| crystal | symmetry | method | main peak of electron energy loss by TDDFT [eV] |
|---|---|---|---|
| VS2 | I-4m2 | time-dependent r²SCAN | 22.6 |